At the r2SCAN level, rhombohedral Hg2Zn4S5Se in R3m shows a cell volume V (hexagonal axes, Z = 3) of 795.6 Å³. According to MEAM (force field), tetragonal Fe4Ni5 in I4/mmm has a unit cell volume (18 atoms) of 205.8 Å³. At the r2SCAN level, MnZn in Fd-3m shows a cell volume of 222.6 Å³ and a number of atoms in the cell of 16. At the MACE-MPA-0 (machine-learned potential) level, tetragonal MoCo2Pt in I4/mmm shows a volume of the conventional unit cell of 103.6 Å³ and a number of atoms in the cell of 8.